Calculated properties

Within DFT (r2SCAN), Y2Fe2CSn2 (#12) is found to have a conventional cell volume of 259.8 Å³ and a number of formula units Z of 2.